First-principles data

Hf3SnS5Se3 (P3m1, No. 156) was studied in r2SCAN+rVV10, where its unit cell volume (12 atoms) equals 284.1 Å³ and its volume per atom equals 23.67 Å³. Within vdW-DF-C09, Sr2HfTiO6 (Fm-3m, No. 225) is found to have a cell volume (40 atoms) of 512.0 Å³. CsMg4P2As (P4/mmm, No. 123) was studied in HSE, where its unit cell volume equals 207.3 Å³ and its number of atoms in the cell equals 8. Within r2SCAN+rVV10, iron antimonate (FeSbO4) (Pnc2, No. 30) is found to have a unit cell volume (12 atoms) of 129.4 Å³. Within GGA-PBEsol, PbGeCSi (P3m1, No. 156) is found to have a cell volume V of 158.1 Å³, a number of formula units Z of 2 and a volume per atom of 19.76 Å³. Ba3Zr2S7 (Cmmm) was studied in r2SCAN+rVV10, where its unit-cell volume equals 627.1 Å³ and its number of atoms in the cell equals 24. Within r²SCAN, Cs5SnP3 (P21/c, No. 14) is found to have a volume of the conventional unit cell of 1363 Å³ and a number of atoms in the cell of 36. HfZrCrN3 (P3m1, No. 156) was studied in GGA-PBE, where its cell volume V equals 65.03 Å³ and its number of formula units Z equals 1. RbAgIn2O4 (P-6m2, No. 187) was studied in r²SCAN, where its volume of the conventional unit cell (8 atoms) equals 121.1 Å³. TeSe3O9 (Cc, No. 9) was studied in r²SCAN, where its unit-cell volume equals 772.7 Å³ and its number of formula units Z equals 4. LiBeBrCl2 (Cmc21, No. 36) was studied in GGA-PBE, where its unit-cell volume (Z = 4) equals 480.2 Å³. ScTiO3 (Cc, No. 9) was studied in HSE, where its unit cell volume (Z = 4) equals 222.8 Å³ and its volume per atom equals 11.14 Å³. Mg2CdZnS4 (P-42m, No. 111) was studied in DFT-LDA, where its cell volume (8 atoms) equals 171.6 Å³. BaSrYNbO6 (P42/n, No. 86) was studied in r²SCAN, where its conventional cell volume (Z = 4) equals 584.8 Å³ and its volume per atom equals 14.62 Å³. Within PET-OMat-S (machine-learned potential), Ru2Co3Al5 (P-6m2, No. 187) is found to have a cell volume (Z = 1) of 138.5 Å³ and a volume per atom of 13.85 Å³. Within r2SCAN+rVV10, K2AgAu2 (Cmce, No. 64) is found to have a unit-cell volume of 538.8 Å³ and a number of formula units Z of 4. Within r2SCAN+rVV10, InGaAl2Cl8 (P-3m1, No. 164) is found to have a cell volume of 402.1 Å³ and a number of atoms in the cell of 12. Sn2Pb5Si (Pmm2, No. 25) was studied in PET-OMat-S (machine-learned potential), where its volume of the unit cell equals 307.0 Å³, its number of formula units Z equals 1 and its volume per atom equals 38.38 Å³. Within PET-OMAD-S (machine-learned potential), VZn3 (Pm-3m, No. 221) is found to have a volume of the conventional unit cell of 53.13 Å³ and a number of formula units Z of 1. Within r2SCAN+D3(BJ)-ATM, SnAu2InBi (P3m1, No. 156) is found to have a conventional cell volume (Z = 2) of 277.9 Å³. Within GGA-PBEsol, Cu6AlGe (Pmm2, No. 25) is found to have a volume of the conventional unit cell (Z = 1) of 96.67 Å³. AgBi2CuCl8 (P2/c, No. 13) was studied in r²SCAN, where its cell volume V equals 586.1 Å³ and its number of formula units Z equals 2. Within LAK, rock-salt BaSe (Fm-3m) is found to have a unit cell volume of 302.6 Å³ and a number of formula units Z of 4. MgCeCu2 (P63/mmc, No. 194) was studied in MACE-MPA-0 (machine-learned potential), where its unit cell volume (8 atoms) equals 159.5 Å³.